{"formula": "Ag4Ba2Bi3Ge", "sg": "#115", "xc": "r²SCAN+rVV10", "PDOS(EF) of barium 5d orbitals per eV per atom of Ba": 0.29, "PDOS(EF) of silver 4d orbitals per eV per atom of Ag": 0.094, "PDOS(EF) of germanium 4s orbitals per eV per atom of Ge": 0.030, "PDOS(EF) of germanium 4p orbitals per eV per atom of Ge": 0.71, "PDOS(EF) of bismuth 6s orbitals per eV per atom of Bi": 0.020, "PDOS(EF) of bismuth 6p orbitals per eV per atom of Bi": 0.58}
{"formula": "AlC2SnZr4", "sg": "#187", "xc": "DFT (r2SCAN)", "plasma frequency [eV]": 3.94, "rms electron group velocity at EF [×10⁵ m/s]": 6.04, "product of electrical resistivity ρ and carrier mean free path λ [×10⁻¹⁶ Ω m²]": 19.5, "ħω_p,min [eV]": 2.96, "maximum plasma frequency [eV]": 4.35, "ρλ product along the best axis [×10⁻¹⁶ Ω m²]": 16.4}
{"formula": "As2HgSr2", "sg": "#36", "xc": "hybrid DFT (HSE06)", "highest zone-center phonon frequency of the computed cell [cm-1]": 170.4}
{"formula": "Ba2ZrTaS6", "sg": "P21/c", "case": "holes", "xc": "r²SCAN+SOC", "remark": "The undoped crystal's own electrons and holes change the coefficient by 10 μV/K or more up to 10²¹ per cm³ at 300 K, up to 10²¹ at 600 K and up to 10²¹ at 900 K, and the second set's often at heavier doping and lower temperature too. Those values, of which some even have their sign reversed, hang on the overlap, and on giving electrons and holes the same relaxation time. r2SCAN can close a real gap. HSE06 gives these bands no gap", "S (300 K, doping 1e+18 cm⁻³) [μV/K]": -10, "S (300 K, doping 1e+19 cm⁻³) [μV/K]": -10, "S (300 K, doping 1e+20 cm⁻³) [μV/K]": -11, "S (300 K, doping 1e+21 cm⁻³) [μV/K]": -13}